LaZr3N4 (P6_3/mmc, No. 194)
functional: r2SCAN
real part of the dielectric function at 633 nm: -7.7
imaginary dielectric function ε2(633 nm): 2.5

SrY2S3 (Immm, No. 71)
functional: r2SCAN
real part of the dielectric function at 633 nm: -3.2
imaginary dielectric function ε2(633 nm): 1.3

NaPd4P2 (Cmmm)
functional: r2SCAN
real part of the dielectric function at 633 nm: -5.7
imaginary dielectric function ε2(633 nm): 16

Nb2VMo8 (P1, No. 1)
functional: r2SCAN
real part of the dielectric function at 633 nm: -2.5
imaginary dielectric function ε2(633 nm): 29

YRuPd2Ga4 (R-3m, No. 166)
functional: r2SCAN
real part of the dielectric function at 633 nm: 1.6
imaginary dielectric function ε2(633 nm): 18

Sc4AgInAl2 (R-3m)
functional: r2SCAN
real part of the dielectric function at 633 nm: -0.81
imaginary dielectric function ε2(633 nm): 21

Ca2ScHfSb4 (P2/m, No. 10)
functional: r2SCAN+rVV10
real part of the dielectric function at 633 nm: 1.2
imaginary dielectric function ε2(633 nm): 12

Ca2CoAgN (P4/mmm, No. 123)
functional: r2SCAN
real part of the dielectric function at 633 nm: 0.08
imaginary dielectric function ε2(633 nm): 12

ZrTiBi (Cmcm, No. 63)
functional: r2SCAN
real part of the dielectric function at 633 nm: 3.2
imaginary dielectric function ε2(633 nm): 20

NH4Te2 (I-42m, No. 121)
functional: r2SCAN+rVV10
real part of the dielectric function at 633 nm: -9.1
imaginary dielectric function ε2(633 nm): 0.87

La2Rh3Pt (R-3m, No. 166)
functional: r2SCAN
real part of the dielectric function at 633 nm: -8.6
imaginary dielectric function ε2(633 nm): 26

LaCoRu (Imma, No. 74)
functional: r2SCAN
real part of the dielectric function at 633 nm: 0.98
imaginary dielectric function ε2(633 nm): 31

Hf6MnZn5 (Immm, No. 71)
functional: r2SCAN
real part of the dielectric function at 633 nm: 6.7
imaginary dielectric function ε2(633 nm): 27

PtTe5 (C2/m, No. 12)
functional: r2SCAN+rVV10
real part of the dielectric function at 633 nm: -21
imaginary dielectric function ε2(633 nm): 17

PdPt4Ag4 (I4/mmm)
functional: r2SCAN
real part of the dielectric function at 633 nm: -9.0
imaginary dielectric function ε2(633 nm): 19

Ti7GaN2 (Fm-3m)
functional: r2SCAN
real part of the dielectric function at 633 nm: 4.2
imaginary dielectric function ε2(633 nm): 20